First-principles data

cubic Fe4N(110) on top of D03 Fe3Si(110)
functional: r2SCAN+rVV10
work of interfacial separation: 3.71 J m⁻²
minimum interfacial distance: 2.31 Å
contact potential difference Φ(film) − Φ(substrate): -0.677 eV